Calculated properties

PBEsol predicts that MgNbPd6 (P4/mmm) has a phonon-limited resistivity at 300 K of 17.2 μΩ cm.
r2SCAN gives Hf3Cu (P4/mmm, tetragonal) (on the lattice of Hf3Pd) a phonon-limited resistivity at 300 K of 60.8 μΩ cm.
r2SCAN gives Ti5CN4 (Immm, orthorhombic) a phonon-limited resistivity at 300 K of 18.0 μΩ cm.
PBEsol + spin-orbit coupling gives ScTeS (Cmcm, orthorhombic) a phonon-limited resistivity at 300 K of 23.0 μΩ cm.